With PBEsol, we obtain for Ge<sub>3</sub>Ir<sub>3</sub>PdSi [Pm] a unit cell volume of 121.6 Å³ and a number of atoms in the cell of 8.
With r2SCAN+rVV10, we obtain for HgIn<sub>4</sub>Te<sub>3</sub> [P-3m1] a unit cell volume of 275.4 Å³, a number of formula units Z of 1 and a volume per atom of 34.43 Å³.
With r2SCAN, we obtain for bct Si [I4/mmm] a unit cell volume of 170.8 Å³ and a number of atoms in the cell of 8.
With OFR2, we obtain for CaF<sub>6</sub>Ti [Fm-3m] a unit cell volume of 554.5 Å³, a number of formula units Z of 4 and a volume per atom of 17.33 Å³.
With vdW-DF3-opt1, we obtain for SZr [P4/nmm] a unit cell volume (Z = 2) of 70.36 Å³.
Calculations on cubic HgTe [F-43m] with r2SCAN+rVV10 yield a unit cell volume (8 atoms) of 278.0 Å³.
With r2SCAN, we obtain for In2AlP2As [I-4m2] a unit cell volume (Z = 2) of 295.7 Å³ and a volume per atom of 24.64 Å³.
Calculations on AlCa<sub>3</sub>Ir<sub>2</sub>MgNaO<sub>12</sub> [I4<sub>1</sub>/a] with r2SCAN yield a unit cell volume (Z = 8) of 1762 Å³.
With SOGGA, we obtain for Al<sub>5</sub>W [R32] a unit cell volume (hexagonal axes) of 271.7 Å³ and a number of formula units Z of 3.
With MACE-MPA-0 (machine-learned potential), we obtain for B2 TiAu [Pm-3m] a unit cell volume (Z = 1) of 34.97 Å³.
Calculations on SrLaCuTe3 [P21/m] with r2SCAN yield a unit cell volume of 402.2 Å³ and a number of atoms in the cell of 12.
Calculations on AsN [Pca21] with r2SCAN+rVV10 yield a unit cell volume of 126.6 Å³ and a number of formula units Z of 4.